{"formula": "monoclinic benzene (C₆H₆)", "xc": "HSE06+D3(BJ)", "mean electron effective mass [m_e]": 1.41}
{"formula": "ordered In₀.₅Al₀.₅P", "sg": "P4̄m2, no. 115", "case": "O-on-P substitution", "xc": "r2SCAN with HSE06 band edges", "remark": "further charges may be stable", "zero phonon line (hole capture at charge 0) [eV]": 1.15, "relaxation energy (hole capture at charge 0) [eV]": 0.64, "mean phonon energy (hole capture at charge 0) [meV]": 23, "lower bound on the Huang Rhys factor (hole capture at charge 0)": 27.9, "classical barrier to nonradiative capture (hole capture at charge 0) [eV]": 0.10, "emission peak if radiative (hole capture at charge 0) [eV]": 0.51}
{"formula": "Rb₂SeI₂Cl₄", "sg": "I4/m, no. 87", "case": "Cl vacancy, in equilibrium with the host's decomposition products", "xc": "r2SCAN+rVV10 with HSE06 band edges", "formation energy with Fermi level in mid gap [eV]": 0.73}
{"formula": "AuFeSb₆", "sg": "C2/m, no. 12", "xc": "r2SCAN+rVV10", "field gradient Vzz (Fe) [×10²¹ V/m²]": -1.36, "field gradient's asymmetry (Fe)": 0.96}
{"formula": "AuZrHfC", "sg": "R3m, no. 160", "xc": "r²SCAN", "field gradient's asymmetry (C)": 0.00}
{"formula": "rhombohedral InGaZnO₄(112̄0)/orthorhombic PtO₂(110) heterointerface", "xc": "r2SCAN+rVV10 with HSE06 band edges", "valence offset (film less substrate) [eV]": -0.40, "conduction offset (film less substrate) [eV]": 0.47}
{"formula": "Pd2Ag3Au2", "sg": "C2/m", "xc": "r²SCAN", "nearest neighbours (Pd–Au) [Å]": 2.81, "nearest neighbours (Ag–Ag) [Å]": 2.85, "nearest neighbours (Ag–Au) [Å]": 2.85}
{"formula": "CoIrMnGe", "sg": "F4̄3m, no. 216", "case": "pressure: 12 GPa", "xc": "PBEsol+DMFT", "largest lasting moment of a d shell in the paramagnet [μB]": 3.492, "largest instantaneous moment of a d shell [μB]": 3.658}
{"formula": "InSbSe", "sg": "Cm, no. 8", "case": "electron carriers", "xc": "HSE06+SOC", "Seebeck coefficient at 600 K (doping 1e+18 per cm³) [μV/K]": -423, "Seebeck coefficient at 600 K (doping 1e+19 per cm³) [μV/K]": -233, "Seebeck coefficient at 600 K (doping 1e+20 per cm³) [μV/K]": -107}
{"formula": "Ga₃Ge", "sg": "Pm3̄m, no. 221", "xc": "r²SCAN", "field gradient Vzz (Ga) [×10²¹ V/m²]": 0.16, "field gradient's asymmetry (Ga)": 0.00, "quadrupole coupling size (Ga) [MHz]": 0.659, "highest NQR line (Ga) [MHz]": 0.330, "field gradient Vzz (Ge) [×10²¹ V/m²]": 0.00}
{"formula": "AuPtCa₄(1 0 1) surface", "sg": "P4/mmm, no. 123", "case": "d_slab = 8.1 Å", "xc": "mBEEF", "work function [eV]": 2.82}
{"formula": "Pt₄NaSi₃", "sg": "P4/mmm, no. 123", "xc": "r²SCAN", "density [g/cm³]": 11.44, "energy above competing phases [meV/atom]": 14, "cohesive energy [eV/atom]": 5.45, "states at Fermi level [per eV per atom]": 0.29}